Computed values

Within r²SCAN+rVV10, rhombohedral Ba<sub>2</sub>ClN (space group No. 166) is found to have a modulus of the nitrogen nuclear quadrupole coupling e²Qq/h of 0.442 MHz, a frequency of the uppermost N NQR line of 0.332 MHz, a V<sub>zz</sub>(Cl) of 1.15 ×10²¹ V/m², an asymmetry parameter of the electric field gradient at Cl of 0.00, a modulus of the chlorine nuclear quadrupole coupling e²Qq/h of 2.27 MHz and a frequency of the uppermost Cl NQR line of 1.13 MHz.

Ca substituting for La in double perovskite La<sub>2</sub>MgO<sub>6</sub>Pt was studied in r²SCAN with HSE06 band edges (remark: further charges may be stable), where its zero-phonon line energy E<sub>ZPL</sub> for capture of an electron by the defect with charge 0 equals 3.31 eV, its Franck–Condon shift for electron capture at charge 0 equals 0.63 eV, its mean phonon energy ħω for electron capture at q = 0 equals 67 meV, its lower limit on the Huang–Rhys factor for electron capture by a center of charge 0 equals 9.3, its classical ΔE<sub>b</sub> for nonradiative electron capture at charge 0 equals 2.88 eV and its vertical emission energy for radiative electron capture by the 0 state equals 2.69 eV.

Within DFT-r2SCAN, monoclinic Au<sub>4</sub>Ba<sub>2</sub>InMgZn<sub>4</sub> (space group No. 12) is found to have an E<sub>f</sub> of -0.51 eV per atom.

tetragonal Mo5Si3 (space group I4/mcm) (at 300 K) was studied in DFT-r2SCAN, where its cubic anharmonic force as a percentage of the harmonic force at classical thermal displacements equals 12, its four-phonon scattering as a percentage of all scattering of heat-carrying phonons equals 2 and its percent of lattice heat conduction due to interband phonon tunneling equals 3.

Within DFT-r2SCAN, tetragonal yttrium ruthenium palladium silicide (YRuPdSi<sub>2</sub>) (space group No. 119) is found to have a shortest Pd–Si bond length of 2.41 Å, a shortest Ru–Si bond length of 2.41 Å and a shortest Y–Si bond length of 3.12 Å.

orthorhombic intermetallic Sr<sub>2</sub>Ag<sub>5</sub>Zn<sub>4</sub> (space group No. 69) was studied in DFT-r2SCAN, where its elastic stiffness C44 equals 26.2 GPa, its elastic stiffness C55 equals 30.0 GPa and its elastic stiffness C66 equals 21.0 GPa.

tetragonal intermetallic Ca<sub>2</sub>LaY (space group No. 99) was studied in DFT-r2SCAN, where its bare plasma frequency ω<sub>pl</sub> equals 1.96 eV, its root-mean-square Fermi velocity equals 3.09 ×10⁵ m/s, its product of resistivity and mean free path equals 41.3 ×10⁻¹⁶ Ω m², its lowest free-carrier plasma energy equals 1.43 eV, its plasma frequency along the direction where it is highest equals 2.18 eV and its ρλ along the most favorable axis equals 32.4 ×10⁻¹⁶ Ω m².

Within DFT-r2SCAN, huntite-type Al<sub>3</sub>B<sub>4</sub>DyO<sub>12</sub> is found to have an n-type DOS effective mass of 5.4 m0, a conduction-band effective DOS at room temperature of 3.2e+20 cm^-3, a ΔE to next CB of 0.47 eV, a hole effective mass of 39 m0, a m<sub>h</sub>* (DOS) of 27 m0 and an effective DOS N<sub>v</sub> (T = 300 K) of 3.6e+21 cm^-3.

tetragonal intermetallic BaAgGa<sub>3</sub> (space group No. 107) was studied in MACE-MPA-0 (machine-learned potential), where its min. optical phonon freq. at Γ (imag. as negative) equals 59.44 cm-1.

Be in place of In at the interface of TiN(001) on InP(001) (1.43×10¹⁴ per cm²) was studied in DFT-r2SCAN (remark: an idealized interface; this method failed its lab check on Si and Ge), where its relative energy (In site in bulk-like InP vs. main interface site) equals 0.65 eV, its ΔE (replacing In in InP atomic layer 6, with respect to the main interface site) equals 0.45 eV, its relative energy for In-site substitution in the fourth InP atomic layer (main interface site = 0) equals 0.00 eV and its dopant energy on the In lattice site in the second InP atomic layer from the interface, relative to the primary interface site equals 0.24 eV.

Within DFT-r2SCAN, copper metaborate B<sub>2</sub>CuO<sub>4</sub> is found to have a bulk modulus B of 190 GPa.

Within PET-OMat-S (machine-learned potential), tetragonal intermetallic PdNi<sub>2</sub>Ga (space group No. 123) is found to have a min. optical phonon freq. at Γ (imag. as negative) of 112.4 cm-1.